DFT results

Crystal	Symmetry	Functional	Conventional cell volume [Å³]	Number of formula units Z
MgGePb2N4	Aem2	optB88-vdW	520.9	4
SnZnS2	Cm	r2SCAN+D3(BJ)-ATM+SOC	179.5	2